Formula	Symmetry	Case	Theory	Result
MAX-phase CGaMo2	-	-1% uniaxial strain along [1-100]	HSE06	lowest optical phonon frequency at Γ (imaginary shown as negative) 80.45 cm⁻¹
CuHg2InSe4	I-42m	on the lattice of CuHg2GaSe4	r2SCAN	lowest optical phonon frequency at Γ (imaginary shown as negative) 22.15 cm⁻¹
GeLaMgPd2	I-4m2	-	PBEsol	lowest optical phonon frequency at Γ (imaginary shown as negative) 71.92 cm⁻¹; basal-plane resistivity due to electron-phonon scattering at 300 K 49.06 micro-ohm cm; c-axis electron-phonon resistivity at 300 K 119.8 micro-ohm cm; electron-phonon coupling constant λ 1.087; electron MFP at 300 K 2.329 nm
InLi3Ni4Sc8	I4/mmm	-	PET-OMat-S (machine-learned potential)	lowest optical phonon frequency at Γ (imaginary shown as negative) 58.22 cm⁻¹